Compound & Symmetry & Functional & Remark & Result \\
\hline
Hf2VN4 & Pnma & DFT-r2SCAN & - & volume of the conventional unit cell 304.6 Å³; number of atoms in the cell 28 \\
tin(IV) sulfide & I$\bar{4}$2d & DFT (LDA) & - & volume of the unit cell (12 atoms) 301.9 Å³ \\
ZrCuPb2 & P4/nmm & EAM (force field) & doubtful: it relaxed to a cell whose proportions differ from the given one's by over 8% & unit cell volume 198.4 Å³; number of atoms in the cell 8; volume per atom 24.80 Å³ \\
Ag$_{12}$Al$_{11}$AsSe$_{12}$S$_{12}$ & P1 & r2SCANh & - & volume of the unit cell (Z = 1) 1106 Å³ \\
Ag2BiO3 & Pc & DFT-PBEsol & doubtful: it relaxed to a cell whose proportions differ from the given one's by over 8% & conventional cell volume (Z = 4) 360.0 Å³; volume per atom 15.00 Å³ \\
MgSn$_{2}$Se$_{3}$ & C2/c & DFT-PBEsol & - & unit-cell volume 591.3 Å³; number of formula units Z 4; volume per atom 24.64 Å³ \\
Zr$_{2}$TiNi$_{9}$ & R$\bar{3}$m & DFT-r2SCAN & - & unit-cell volume (hexagonal axes, 36 atoms) 444.2 Å³; volume per atom 12.34 Å³ \\
lithium niobite & P6$_{3}$/mmc & SOGGA & - & conventional cell volume (8 atoms) 74.61 Å³ \\
TaV$_{2}$Cr$_{4}$Mo & Pmmm & DFT-HSE06 & - & volume of the unit cell (Z = 1) 103.4 Å³ \\
YMo15C8 & P1 & DFT-r2SCAN & - & conventional cell volume 307.0 Å³; number of formula units Z 1 \\
Na$_{2}$ZrSO$_{6}$ & R$\bar{3}$ & DFT-PBEsol & - & unit cell volume (hexagonal axes) 305.4 Å³; number of formula units Z 3 \\
LiBiBa6N2 & P-6m2 & DFT-PBEsol & - & unit-cell volume (Z = 1) 349.8 Å³; volume per atom 34.98 Å³ \\
Ni$_{5}$PdB$_{6}$ & Cm & r2SCAN+rVV10 & - & unit cell volume (Z = 2) 217.3 Å³; volume per atom 9.056 Å³ \\
CdHgBe4S6 & P3m1 & DFT-PBEsol & - & unit-cell volume 208.0 Å³; number of formula units Z 1 \\
CrW$_{3}$C$_{2}$N$_{2}$ & P$\bar{6}$m2 & revTPSS & - & unit cell volume (8 atoms) 77.76 Å³ \\
brucite-type MnH2O2 & - & r2SCAN+rVV10 & not the ground state & volume of the unit cell (Z = 1) 43.17 Å³; volume per atom 8.633 Å³ \\
BaAuZnIn & R3m & HSE12s & - & volume of the conventional unit cell (hexagonal axes, Z = 3) 342.9 Å³; volume per atom 28.57 Å³ \\
GaAl$_{6}$As$_{7}$ & R3m & DFT-PBE & - & unit cell volume (hexagonal axes, Z = 3) 990.2 Å³ \\
Sb$_{2}$AsBi$_{9}$ & P1 & r2SCAN+rVV10 & - & unit cell volume (12 atoms) 406.1 Å³ \\
Zr2TiO6 & P42/mnm & DFT-r2SCAN & - & unit cell volume (18 atoms) 216.2 Å³ \\
AgCuAs2S2 & Pmn21 & DFT-PBE & - & volume of the unit cell 264.0 Å³; number of formula units Z 2 \\
Cd$_{4}$S$_{3}$Se & P$\bar{4}$m2 & DFT-r2SCAN & - & unit cell volume 209.7 Å³; number of formula units Z 1 \\
Ta$_{2}$Tl & I4/mmm & DFT-PBEsol & - & unit cell volume 114.6 Å³; number of atoms in the cell 6; volume per atom 19.10 Å³ \\
CrC$_{2}$ & P6/mmm & DFT-PBEsol & not the ground state & cell volume V 23.03 Å³; number of formula units Z 1 \\